HSE06+BSE run on corundum-type Ta2Mg4O9, under an applied pressure of 12 GPa finished: exciton binding energy (lowest direct state) = 0.982 eV, lowest dipole-allowed exciton energy = 5.187 eV, RI at 589 nm (incl. excitons) = 2.002
r²SCAN with spin–orbit coupling run on monoclinic ordered Sc0.125Al0.875N (space group Cm, monoclinic), electron carriers finished: thermoelectric power (TEP) at 600 K with doping of 1e+18 per cubic centimetre = -450 uV/K, thermoelectric power (TEP) at 600 K with doping of 1e+19 per cubic centimetre = -260 uV/K, thermoelectric power (TEP) at 600 K with doping of 1e+20 per cubic centimetre = -128 uV/K, thermoelectric power (TEP) at 600 K with doping of 1e+21 per cubic centimetre = -69 uV/K
HSE06 run on Mn2CoSi (space group F-43m) (remark: doubtful: the cells may be in different spin or electronic states, so their differences needn't come from the stated change) finished: magnetic moment per atom = 0.63 μB per atom
r²SCAN run on La6Rh2IrN (space group R3) finished: theoretical band gap with SOC = 0.00 eV
PBEsol run on BeZn4SeTe4 (space group Imm2), +0.75% biaxial strain in the (001) plane finished: strain energy per atom = 0.655 meV per atom, direction-averaged in-plane stress σip (positive for tension) = 0.545 GPa
r²SCAN with spin–orbit coupling run on monoclinic ZnPd4Ni2 (space group C2/m, monoclinic) finished: orbital magnetic moment of nickel with spins along the b axis = 0.067 μ_B
r²SCAN+rVV10 run on trigonal ScCaKBr6 (space group P-31c, trigonal) finished: E above hull = 17 meV per atom, cohesive energy Ec = 3.88 eV per atom, ρ_calc = 3.30 g/cm³
r²SCAN run on monoclinic Nb2Ti2Hf (space group P2_1/m, monoclinic) finished: C_abs/V of a small sphere in water (400–700 nm) = 14 μm²/μm³, C_abs/V of a small sphere in water (700–1350 nm) = 3.4 μm²/μm³